Simulation summary

compound, space group, case, method, median free path (heat carriers) [nm], median speed (heat carriers) [km/s], median lifetime (heat carriers) [ps]
rhombohedral manganese hexafluorozirconate, "R3̄, rhombohedral", temp. 300 K, r2SCAN+U, 2.0, 2.1, 0.90
Cs4RuO4, C2/m, at 300 K, r2SCAN+rVV10, 7.5, 1.5, 4.7
monoclinic platinum pyrophosphate, "P2₁/c, monoclinic", temp. 300 K, DFT (r2SCAN), 94, 3.2, 26
manganotantalite (manganese tantalate), -, temp. 600 K, r2SCAN+U, 16, 2.5, 5.4
monoclinic Mn₂Se₆V, "C2/m, monoclinic", temp. 600 K, r2SCAN+rVV10, 17, 2.2, 6.8
B19 MoRh, Pmma, at 600 K, DFT (r2SCAN), 12, 2.2, 5.5
A-type Pr2O3, P-3m1, at 600 K, DFT (r2SCAN), 5.9, 3.1, 2.0
orthorhombic CuO₂Sr, -, temp. 600 K, DFT (r2SCAN), 13, 3.2, 4.0
guyanaite (chromium oxyhydroxide), "Pmn2₁, orthorhombic", temp. 300 K, r2SCAN+U, 86, 4.6, 17
orthorhombic Ru₅Si₃, "Pbam, orthorhombic", temp. 300 K, DFT (r2SCAN), 27, 3.4, 7.3
trigonal CrF₆InV, "P312, trigonal", temp. 300 K, r2SCAN+U, 3.0, 1.8, 1.6
perovskite CrInO₃, -, temp. 600 K, r2SCAN+U, 10, 3.2, 2.6
monoclinic BaNiO₆Se₂, "C2/c, monoclinic", temp. 300 K, r2SCAN+U, 9.3, 2.0, 4.3
orthorhombic HfMnO₈Sb₂, "Cmmm, orthorhombic", temp. 300 K, r2SCAN+U, 68, 3.3, 20
trigonal CrO₆ScTe, "P3̄1c, trigonal", temp. 600 K, r2SCAN+U, 24, 3.7, 5.6
triclinic Al₂Se₃TeZn, "P1, triclinic", temp. 300 K, r2SCAN+rVV10, 110, 2.3, 44
triclinic CuO₈V₃, "P1̄, triclinic", temp. 300 K, DFT (r2SCAN), 33, 3.2, 9.3
YAlSe3, Pm, at 600 K, r2SCAN+rVV10, 4.4, 1.6, 2.8
orthorhombic Ca₄F₅N, "Immm, orthorhombic", temp. 600 K, DFT (r2SCAN), 3.8, 3.1, 1.3
GaS, P-6m2, at 300 K, r2SCAN+rVV10, 150, 2.6, 46
tetragonal iron monoaluminide, "P4/mmm, tetragonal", temp. 300 K, DFT (r2SCAN), 11, 4.1, 2.5
rhombohedral CaLaPS, "R3m, rhombohedral", temp. 300 K, r2SCAN+rVV10, 33, 2.5, 12
trigonal MoSeTe₃W, "P3m1, trigonal", temp. 600 K, r2SCAN+rVV10, 56, 2.2, 23
orthorhombic NbPd₂, "Immm, orthorhombic", temp. 600 K, DFT (r2SCAN), 6.8, 2.1, 3.5
orthorhombic potassium cuprate(III), "Cmcm, orthorhombic", temp. 600 K, DFT (r2SCAN), 3.2, 3.6, 0.74
orthorhombic BaF₄GeO, "Pbcm, orthorhombic", temp. 300 K, DFT (r2SCAN), 12, 2.3, 5.5
rhombohedral rhenium tribromide, "R3̄m, rhombohedral", temp. 300 K, r2SCAN+rVV10, 27, 1.1, 24
fluorite-type SrCl2, Fm-3m, at 300 K, r2SCAN+rVV10, 8.5, 2.6, 3.1
hexagonal Ru₃W, "P6̄m2, hexagonal", temp. 300 K, DFT (r2SCAN), 27, 2.1, 12
tetragonal Pt₈V, "I4/mmm, tetragonal", temp. 300 K, DFT (r2SCAN), 12, 1.8, 5.8
Ti2Ni2GeSb, I-42d, at 600 K, DFT (r2SCAN), 26, 3.1, 6.6
monoclinic Ca₂MnO₆Zr, "P2₁/c, monoclinic", temp. 600 K, r2SCAN+U, 15, 3.9, 3.2